Calculated properties

| Crystal | Symmetry | Method | Remark | Result |
|---|---|---|---|---|
| CuNb₅ | P2/m | HISS+SOC | - | conventional cell volume (6 atoms) 101.5 Å³ |
| Nb₂Se₈TaV | Cmmm | DFT-PBE | - | volume of the unit cell 557.0 Å³; number of atoms in the cell 24; volume per atom 23.21 Å³ |
| Gd4Si3S12 | R3c | DFT-r2SCAN | - | unit-cell volume (hexagonal axes) 2442 Å³; number of atoms in the cell 114 |
| RbKZn2P2 | P-3m1 | DFT-PBEsol | - | unit cell volume 147.4 Å³; number of atoms in the cell 6 |
| F₆GaIn | R3̄ | DFT-r2SCAN | - | volume of the conventional unit cell (hexagonal axes) 310.0 Å³; number of formula units Z 3; volume per atom 12.92 Å³ |
| Ni₄SnY | Cmmm | DFT-r2SCAN | - | cell volume V 179.9 Å³; number of atoms in the cell 12 |
| PdAg2Sn | Fm-3m | revTPSS | - | unit cell volume 276.7 Å³; number of formula units Z 4 |
| CdPb₃Zr₅ | P6₃/mcm | PET-MAD-S 1.6 (machine-learned potential) | - | cell volume 410.4 Å³; number of atoms in the cell 18; volume per atom 22.80 Å³ |
| NbNi3 | Pm-3m | PET-OMat-S (machine-learned potential) | - | unit cell volume (Z = 1) 50.03 Å³ |
| Ag₂CoRhTe₈ | C2/m | AM05 | - | unit cell volume 596.6 Å³; number of atoms in the cell 24 |
| Pt₃S₂Se₄ | P3̄m1 | optB88-vdW | - | volume of the conventional unit cell 185.2 Å³; number of formula units Z 1 |
| Mo₃NbS₄Se₄ | Cm | rVV10 | - | unit cell volume 486.0 Å³; number of atoms in the cell 24; volume per atom 20.25 Å³ |
| AlCCrFe₂ | P4/mmm | DFT-r2SCAN | - | conventional cell volume (5 atoms) 55.95 Å³; volume per atom 11.19 Å³ |
| Cs2TiCl6 | Fm-3m | DFT-PBEsol | - | unit cell volume (36 atoms) 1055 Å³ |
| IrRu₅ | Cmmm | DFT-r2SCAN | - | cell volume (12 atoms) 164.5 Å³ |
| AlCr₃ | Fm3̄m | DFT-r2SCAN | doubtful | volume of the conventional unit cell 216.3 Å³; number of atoms in the cell 16; volume per atom 13.52 Å³ |
| AgBF4 | Pnma | DFT-r2SCAN | - | unit cell volume 282.2 Å³; number of atoms in the cell 24; volume per atom 11.76 Å³ |
| MgTa2O6 | P42/mnm | PET-OMat-S (machine-learned potential) | - | conventional cell volume (18 atoms) 211.3 Å³ |
| Al₄CuFe₃ | P4/mmm | DFT-r2SCAN | - | unit cell volume (Z = 1) 99.36 Å³; volume per atom 12.42 Å³ |
| Y6ZnInC2 | P4/mmm | MACE-MPA-0 (machine-learned potential) | - | unit cell volume 233.9 Å³; number of formula units Z 1 |
| TiS2 | P63mc | optB88-vdW | - | unit cell volume 117.0 Å³; number of atoms in the cell 6 |
| Ag₂CuS₄Ta | P4̄2m | DFT-HSE06 | - | cell volume (Z = 1) 210.9 Å³ |
| Be₃LiRh₆Si | P6̄m2 | DFT-r2SCAN | - | unit-cell volume (11 atoms) 140.9 Å³; volume per atom 12.81 Å³ |
| LaMg₂Y₃ | P4/mmm | PET-OMat-S (machine-learned potential) | - | unit cell volume 180.7 Å³; number of atoms in the cell 6; volume per atom 30.12 Å³ |
| Re₂Ta | P3̄m1 | DFT-r2SCAN | - | unit-cell volume (3 atoms) 47.06 Å³ |
| CdMg₃Se₄ | P4̄m2 | SG4 | - | unit cell volume 212.6 Å³; number of formula units Z 1 |
| zinc-blende GeSi | F4̄3m | SCAN | - | volume of the conventional unit cell 170.4 Å³; number of formula units Z 4; volume per atom 21.30 Å³ |
| Ge₂Ni₂TiZr | P4̄m2 | MS-PBEl | - | conventional cell volume 94.54 Å³; number of formula units Z 1; volume per atom 15.76 Å³ |
| CsPaS3 | R-3m | r2SCAN+rVV10 | - | volume of the conventional unit cell (hexagonal axes, Z = 9) 1451 Å³ |
| ordered HgS₀.₈Te₀.₂ | I4̄m2 | DFT-PBE | - | unit-cell volume 577.0 Å³; number of atoms in the cell 20 |
| Pd4Cu | I4/mmm | DFT-PBEsol | - | cell volume V 139.4 Å³; number of atoms in the cell 10 |
| NZr | P6₃/mmc | r2SCAN+rVV10 | - | volume of the unit cell 144.0 Å³; number of atoms in the cell 12 |